DFT results

alpha-copper indium selenide | vdW-DF3-opt2 | formation energy -0.40 eV per atom; vs experimental value: formation enthalpy -200 kJ/mol, or -0.52 eV/atom
Ca3Ta3WN7Cl (#8), intermediate pair configuration | LDA (remark: doubtful: it includes the strain energy of another functional's geometry) | binding energy Eb of the defect pair (negative for attraction) -2.914 eV
Cr5B3 (#140) | r2SCAN | net spin moment 0.00 μB per atom
LaV0.25Fe0.75O3 (Pnma), random alloy | r²SCAN+U | formation energy -2.95 eV per atom
TiWNi6 (#187) | r2SCAN | N_3d(EF) of Ti in states/(eV·Ti atom) 0.43 | N_5d(EF) of W in states/(eV·W atom) 0.66 | N_3d(EF) of Ni in states/(eV·Ni atom) 0.27
FeCo3Ga2 (#123) | HSE12s (remark: doubtful: the cells may be in different spin or electronic states, so their differences needn't come from the stated change) | average DOS within approximately ±0.2 eV of the Fermi level 0.254 states/eV per atom | spin polarisation near the Fermi level -22.29 %
Ba2CuAsBi (#36) | r2SCAN | average DOS within approximately ±0.2 eV of the Fermi level 0.523 states/eV per atom
Ba2EuCl7 (#14) | r²SCAN+rVV10 | chlorine 3p band centre (filled states only, valence band top at zero) -1.39 eV
HgZnTe2 (Pmn21), at 300 K | r²SCAN+rVV10 | lattice thermal conductivity along the a axis within a single 100 nm grain 0.94 W/mK | lattice thermal conductivity along the b axis within a single 100 nm grain 0.53 W/mK | c-axis κph within one 100 nm crystallite 0.62 W/mK
Ca3AsP (#14), n-type carriers | HSE06 + SOC | maximum S²σ/τ at 600 K 12 ×10¹⁰ W/(m K² s)
K5LiSb2 (10-10) (#166), film 5.1 angstroms in thickness | HSE06 (remark: doubtful: it includes the strain energy of another functional's geometry) | surface energy per unit area 0.24 J/m^2
P6422 TaSi2(10-10) on F-43m ZnS(110) | r²SCAN+rVV10 | shortest interatomic distance across the interface 2.36 Å | interface dipole barrier -0.983 eV